BaCrSn2Cl8 [#2] by r²SCAN+U+rVV10 => unit cell volume (12 atoms) 350.9 Å³
Fe2Pd6CuAg [#8] by PBEsol => volume of the conventional unit cell (Z = 2) 278.9 Å³, volume per atom 13.94 Å³